Simulation summary

Y4SbPTe2 (space group P2/m) was studied in r2SCAN+rVV10, where its nearest-neighbour Y–P distance equals 2.82 angstrom, its nearest-neighbour Y–Sb distance equals 2.99 angstrom and its nearest-neighbour Y–Te distance equals 3.07 angstrom.

Within r²SCAN, Y3SnB (space group Pm-3m) is found to have a nearest-neighbour Y–B distance of 2.51 angstrom and a nearest-neighbour Y–Sn distance of 3.55 angstrom.

CsCuAuBr6 (space group P1) was studied in r2SCAN+rVV10, where its nearest-neighbour Cu–Br distance equals 2.34 angstrom, its nearest-neighbour Au–Br distance equals 2.42 angstrom and its nearest-neighbour Cs–Br distance equals 3.60 angstrom.

Within r²SCAN, InHgSr3 (space group Cmcm) is found to have a nearest-neighbour Sr–Hg distance of 3.41 angstrom and a nearest-neighbour Sr–In distance of 3.42 angstrom.

Within r²SCAN, Rb6AgF8 (space group P-1) is found to have a nearest-neighbour Ag–F distance of 2.13 angstrom and a nearest-neighbour Rb–F distance of 2.72 angstrom.

Within r²SCAN, Rh4Mn3Ti (space group P4/mmm) is found to have a nearest-neighbour Ti–Rh distance of 2.61 angstrom and a nearest-neighbour Mn–Rh distance of 2.62 angstrom.

Within r²SCAN, BaCuV2O7 (space group Pnma) is found to have a nearest-neighbour V–O distance of 1.61 angstrom, a nearest-neighbour Cu–O distance of 1.94 angstrom and a nearest-neighbour Ba–O distance of 2.77 angstrom.

NiBiAgTe3 (space group Pnma) was studied in r2SCAN+rVV10, where its nearest-neighbour Ni–Te distance equals 2.50 angstrom, its nearest-neighbour Ag–Te distance equals 2.82 angstrom and its nearest-neighbour Bi–Ni distance equals 2.92 angstrom.

Within r2SCAN+rVV10, Sr2O(OH)2 (space group P-3m1) is found to have a nearest-neighbour O–H distance of 0.96 angstrom and a nearest-neighbour Sr–O distance of 2.49 angstrom.

Within r²SCAN, NbSc3 (space group I4/mmm) is found to have a nearest-neighbour Sc–Nb distance of 3.15 angstrom and a shortest Sc–Sc bond length of 3.15 angstrom.

Na2NiV2O4F6·2H2O (space group P2_1/c) was studied in r2SCAN+U, where its nearest-neighbour O–H distance equals 0.97 angstrom, its nearest-neighbour V–O distance equals 1.62 angstrom, its nearest-neighbour V–F distance equals 1.86 angstrom, its nearest-neighbour Ni–O distance equals 2.00 angstrom and its nearest-neighbour Na–F distance equals 2.24 angstrom.

Pd20Sr3Ge6 (space group Fm-3m) was studied in r²SCAN, where its nearest-neighbour Pd–Ge distance equals 2.48 angstrom and its nearest-neighbour Sr–Pd distance equals 2.95 angstrom.

lithium yttrium polyphosphate (LiYP4O12) (space group C2/c) was studied in r²SCAN, where its nearest-neighbour P–O distance equals 1.49 angstrom, its nearest-neighbour Li–O distance equals 1.96 angstrom and its nearest-neighbour Y–O distance equals 2.28 angstrom.

Mo2Rb3Br9 (space group P6_3/mmc) was studied in r2SCAN+U+rVV10, where its nearest-neighbour Mo–Br distance equals 2.56 angstrom and its nearest-neighbour Rb–Br distance equals 3.58 angstrom.

Pd2GdNaF8 (space group I422) was studied in r²SCAN, where its nearest-neighbour Pd–F distance equals 1.99 angstrom, its nearest-neighbour Gd–F distance equals 2.32 angstrom and its nearest-neighbour Na–F distance equals 2.42 angstrom.

MoPt12Ga3 (space group P4/mmm) was studied in r²SCAN, where its nearest-neighbour Pt–Ga distance equals 2.68 angstrom, its nearest-neighbour Mo–Pt distance equals 2.75 angstrom and its shortest Pt–Pt bond length equals 2.75 angstrom.